According to r2SCAN+rVV10, monoclinic Pt₂HfS₆ (space group C2/m) has a ρ_calc of 6.77 g/cc and an atomization energy per atom of 5.01 eV/atom.
At the r2SCAN level, monoclinic SnF₃ (space group C2/c) shows a bulk modulus B of 14 GPa.
According to r2SCAN, cubic Rh₂CrAl (space group Fm3̄m) has a R(450 nm) of 52 %, a R(550 nm) of 58 %, a R(633 nm) of 61 % and a R(650 nm) of 61 %.
According to r2SCAN+rVV10 with HSE06 band edges, a PtCoO₂(011̄2) (R3̄m)/ZnSe(110) (F4̄3m) stack (remark: this method failed a lab check: a barrier's change between two metals on one substrate) has a Schottky barrier Φ_n of 1.20 eV and a Schottky barrier Φ_p of 1.14 eV.